sodium germanate in Cmc2_1, at T = 600 K by r²SCAN => lattice thermal conductivity κ_L in the a direction 2.3 W m-1 K-1, phonon thermal conductivity along b 2.4 W m-1 K-1, LTC along the c-axis 3.0 W m-1 K-1
Sr3MgIrO6 in R-3c, at 600 K by r²SCAN => lattice thermal conductivity κ_L in the a direction 1.9 W m-1 K-1, phonon thermal conductivity along b 1.9 W m-1 K-1, LTC along the c-axis 2.7 W m-1 K-1